{"formula": "orthorhombic Ta2W3Pb", "sg": "Cmmm", "xc": "PET-OMAD-S (machine-learned potential)", "conventional cell volume [Å³]": 207.8, "number of formula units Z": 2}
{"formula": "tetragonal Cs3Ca2I7", "sg": "I4/mmm", "xc": "r²SCAN+rVV10", "conventional cell volume [Å³]": 1148, "number of atoms in the cell": 24, "volume per atom [Å³]": 47.85}
{"formula": "YbFCl", "sg": "P4/nmm", "xc": "SCAN", "conventional cell volume (6 atoms) [Å³]": 92.82}
{"formula": "cubic LiRhIn2", "sg": "Fm-3m", "xc": "PET-MAD-S 1.6 (machine-learned potential)", "conventional cell volume (16 atoms) [Å³]": 269.3}